{"formula": "Zn4B6O13", "sg": "I-43m", "xc": "PBEsol", "unit-cell volume [Å³]": 415.8, "number of atoms in the cell": 46}
{"formula": "CdZn15Ge16As8P24", "sg": "P1", "xc": "r²SCANh", "unit-cell volume (64 atoms) [Å³]": 1319, "volume per atom [Å³]": 20.61}
{"formula": "Ti4Si3C", "sg": "Pm-3m", "xc": "r²SCAN", "unit-cell volume [Å³]": 119.2, "number of atoms in the cell": 8, "volume per atom [Å³]": 14.90}
{"formula": "Hf3Pt4", "sg": "R-3", "xc": "r²SCAN", "unit-cell volume (hexagonal axes, 42 atoms) [Å³]": 745.9}